amorphous Si41B23Ca19Al17 oxide was studied in r²SCAN with HSE06's shift (remark: a learned potential made the glass), where its calculated Tauc-plot optical bandgap equals 6.802 eV and its refractive index at 633 nm equals 1.541.